DFT-PBE gives magnesium copper oxide (MgCuO2) (#31) a magnetic moment per formula unit of 0.00 μB.